Simulation summary

When monoclinic Sr₂HfSnO₆ [C2/m] is calculated with TASK (remark: doubtful), the hole mass (harmonic mean over directions) is 1.962 m_e.

When monoclinic C₉H₃Cl₂NO₂S [C2/c] (at 4.5 gigapascals) is calculated with DFT-LDA, the hole mass (harmonic mean over directions) is 3.089 m_e.